Computed values

InCu2BSe4 in I-4, no. 82
functional: HSE06+SOC
intrinsic Seebeck coefficient at 900 K with DOS scattering: -898 uV/K

Al2MgSe4 in R-3m, no. 166
functional: r²SCAN
high-frequency dielectric constant ε∞ (r2SCAN): 5.28

CaPtZn11 in C2/m
functional: r²SCAN
shear modulus μ: 36.5 GPa
Young's modulus E: 96.7 GPa
Poisson's ratio (μ): 0.33
theoretical density: 7.88 g/cm^3
incompressibility K: 92.1 GPa

InPt9Ni2 in P4/mmm, no. 123
functional: r²SCAN
In quadrupolar coupling constant CQ (absolute value): 24.9 MHz
maximum indium nuclear quadrupole resonance (NQR) frequency: 4.15 MHz

Li2ScNpTe4 in P2/m
functional: r2SCAN+rVV10
Sc 3d PDOS per atom integrated over occupied states: 1.6
scandium 3d band centre (filled states only, valence band top at zero): -2.75 eV
Np 6d PDOS per atom integrated over occupied states: 2.1
Np 5f PDOS per atom integrated over occupied states: 4.2
neptunium 5f band centre (filled states only, valence band top at zero): -0.92 eV
Te 5s PDOS per atom integrated over occupied states: 1.7

CeHf7O16 in P-1, holes
functional: r2SCAN+SOC
maximum S²σ/τ at 300 K: 10 ×10¹⁰ W/(m K² s)
maximum S²σ/τ at 600 K: 11 ×10¹⁰ W/(m K² s)
maximum S²σ/τ at 900 K: 10 ×10¹⁰ W/(m K² s)

Sn3Rh3Fe2Ti3 in Imm2, no. 44
functional: r²SCAN
site magnetic moment (max.): 2.39 Bohr magnetons
magnetisation μ0M: 0.00 T
spin polarization ratio at the Fermi energy (absolute value): 0.00 %
E(lowest non-FM order) − E(FM): -128 meV per magnetic atom

C4H10Cl2N6O4Zn in P2_1/c, no. 14
functional: r2SCAN+rVV10
mean Zn Bader volume: 9.0 Å³
mean C Bader volume: 3.8 Å³
mean O Bader volume: 15.0 Å³
mean N Bader volume: 15.1 Å³
mean H Bader volume: 2.9 Å³
mean Cl Bader volume: 31.7 Å³

Li2Sr8B20O36(B2O5)(OH)2 in P-1
functional: r²SCAN
elastic constant C11: 200 GPa
elastic constant C12: 37.4 GPa
elastic constant C13: 45.1 GPa
elastic constant C22: 153 GPa
elastic constant C23: 31.0 GPa
elastic constant C33: 146 GPa

ordered In0.75Al0.25As0.5Sb0.5 in Pmm2, no. 25
functional: DFT-LDA
formation energy: -0.15 eV per atom

TiAl10Ba3O20 in C2/m, no. 12
functional: r²SCAN
wavenumber of the most intense infrared band: 611 1/cm
integrated molar absorption coefficient of the strongest IR band: 3506 km/mol
total infrared absorption intensity: 25861 km/mol
highest polar longitudinal optical phonon frequency: 986 1/cm

AlYN2 in P3m1, no. 156
functional: SCAN
average electron effective mass: 0.26 m_0

Zn3Pt2Zr in P6/mmm, no. 191
functional: r²SCAN
L* (CIELAB colour): 76
colour parameter a*: 2
CIELAB b*: 0.00
chroma (C*ab): 2

Ni5Sc9Ge8 in Immm, no. 71
functional: r²SCAN
one-dimensional rms displacement of Sc atoms at 0 K: 0.046 Å
one-dimensional rms displacement of Ni atoms at 0 K: 0.045 Å
one-dimensional rms displacement of Ge atoms at 0 K: 0.040 Å

TlN2F in Cm, no. 8
functional: r2SCAN+rVV10
conduction-band effective mass at 3° from the a axis: 0.35 m_0
electron effective mass along b: 0.87 m_0
electron effective mass me* at 3° from the (001) normal: 1.2 m_0

MgAg2SiS4 in P-42m
functional: PET-OMAD-S (machine-learned potential)
lowest ω_opt(Γ) (< 0 if imaginary): 42.10 1/cm
direction-averaged lattice contribution to the thermal conductivity at 300 K: 1.506 W m⁻¹ K⁻¹
κ_lat ⊥ c at 300 K: 1.644 W m⁻¹ K⁻¹
κL along the c axis at 300 K: 1.231 W m⁻¹ K⁻¹
average κL at 300 K (isotopically pure): 1.514 W m⁻¹ K⁻¹

Sn8Hg in Pmm2, no. 25, (100) facet
functional: r2SCAN+rVV10
surface formation energy: 0.54 J m-2

Tl2Ca2SrAs4 in C2/m, no. 12
functional: HSE
mean atomic volume: 30.1 Å³ per atom

Mo6W3VNb2 in Immm, no. 71
functional: r²SCAN
width of the hyperbolic frequency range: 0.00 eV
average imaginary part of the interband relative permittivity (800–2500 nm): 36

Cd3Zn5S6Te2 in P3m1, +0.8% biaxial strain in the (0001) plane
functional: HSE
calculated bandgap energy: 1.20 eV

FeCrV4O12 in C2, at 300 K
functional: r2SCAN+U
median phonon mean free path for heat conduction: 34 nm
median speed of heat-carrying phonons: 3.1 km/s
median τph (heat carriers): 9.4 ps

CdAu5Li6 in Immm, no. 71
functional: r²SCAN
mean atomic volume: 15.1 Å³ per atom

elpasolite cesium sodium bismuth chloride, free holes
functional: r2SCAN+SOC
Seebeck coefficient at 600 K and a carrier concentration of 1e+18 cm⁻³: 763 uV/K
Seebeck coefficient at 600 K and a carrier concentration of 1e+19 cm⁻³: 564 uV/K
Seebeck coefficient at 600 K and a carrier concentration of 1e+20 cm⁻³: 365 uV/K
Seebeck coefficient at 600 K and a carrier concentration of 1e+21 cm⁻³: 159 uV/K

GaIr2La2 in Immm, no. 71
functional: r²SCAN
real part of the dielectric constant at a wavelength of 633 nm: 2.7
imaginary dielectric function ε2(633 nm): 14

HgAg2SiS4 in I-42m, no. 121, free holes
functional: r2SCAN+SOC
remark: The undoped crystal's own electrons and holes change the coefficient by 10 μV/K or more up to 10¹⁹ per cm³ at 900 K, and the second set's often at heavier doping and lower temperature too. Those values hang on the gap, and on giving electrons and holes the same relaxation time. r2SCAN usually makes a gap too narrow. HSE06 gives these bands a gap of 1.53 eV
Seebeck coefficient at 300 K and a carrier concentration of 1e+18 cm⁻³: 594 uV/K
Seebeck coefficient at 300 K and a carrier concentration of 1e+19 cm⁻³: 395 uV/K
Seebeck coefficient at 300 K and a carrier concentration of 1e+20 cm⁻³: 197 uV/K
Seebeck coefficient at 300 K and a carrier concentration of 1e+21 cm⁻³: 60 uV/K

ThCoCl6 in P2_1/c, no. 14
functional: r2SCAN+U+rVV10
remark: the magnetic order is undecided
site magnetic moment (max.): 2.68 Bohr magnetons
magnetisation μ0M: 0.17 T
E(lowest non-FM order) − E(FM): 0.0 meV per magnetic atom

Cu2Sb in C2/m
functional: r2SCAN+rVV10
reflectance at 450 nm: 60 %
reflectance at 550 nm: 64 %
reflectance at 633 nm: 68 %
reflectance at 650 nm: 68 %

Au3Mn in P4/mmm, no. 123
functional: r²SCAN
λ at the reflectance dip: 560 nm
reflectivity at the bottom of the spectral dip: 55 %

Y3BiO3 in C2/m, O vacancy, site 4i at 0.34 0 0.99, in the growth that favours it most
functional: r2SCAN with HSE06 band edges
remark: further charges may be stable
defect formation enthalpy with the Fermi energy at midgap: 0.21 eV

Al3BeMgB7 in P-6m2, no. 187
functional: r²SCAN
calculated bandgap energy: 0.00 eV

Au3NiHf2 in P4mm, no. 99
functional: r²SCAN
Fermi-level density of states: 0.22 per eV per atom

CdCu2GeSe2S2 in C2, no. 5
functional: r²SCAN
magnetic moment: 0.00 μ_B/atom